[r2SCAN+U] NpInCdCl6 in P-31c: E_above_hull = 63 meV/atom, D_calc = 3.85 g cm⁻³